Calculated properties

## VTi3C2As2 (No. 156)
r2SCAN results
stiffness coefficient c11: 255 GPa
stiffness coefficient c12: 166 GPa
stiffness coefficient c13: 137 GPa
stiffness coefficient c33: 317 GPa
stiffness coefficient c44: 165 GPa
stiffness coefficient c14: 1.9 GPa

## Bi3S4 (No. 12)
r2SCAN+rVV10 results
unscreened Drude plasma frequency ħω_p: 2.72 eV
minimum principal-axis bare plasma energy ħω_p,min: 1.38 eV
ħω of the lowest plasmon: 17.08 eV
solar absorptivity of the opaque material: 61 %
light transmittance τv of a 10 nm layer: 40 %
spectral width of the hyperbolic regime: 0.15 eV